First-principles data

We ran PW91 on bismuth ruthenium iron oxide (BiRuFe2O6) (R3) (remark: not the ground state; doubtful: the run may have ended in a false, metastable or unconverged electronic or spin state) and found that its total magnetic moment is 6.62 μB/formula unit.